Computed values

cristobalite-like GeSe$_2$ (I$\bar{4}$2d) by ensemble Monte Carlo (on r2SCAN's valleys corrected by HSE06) → fall of the electrons' velocity between the field of its maximum and twice that field 19 %, maximum drift velocity of electrons 0.52 10⁷ cm/s, field at which electrons reach 90% of their maximum velocity 130 kV/cm, electron mobility along the field by Monte Carlo 54 cm²/(V s), mean energy of electrons at 20 kV/cm 0.042 eV, mean velocity of electrons over their first 50 nm at 20 kV/cm 0.10 10⁷ cm/s